Task: estimate the PET-OMat-S (machine-learned potential) result for Zr2Ti2Zn [Cmmm].
Answer: cell volume 383.1 Å³ and number of atoms in the cell 20

Q: What does DFT (r2SCAN) give for CaSi2O5 [P-1]?
A: The cell volume is 330.2 Å³ and the number of atoms in the cell is 32.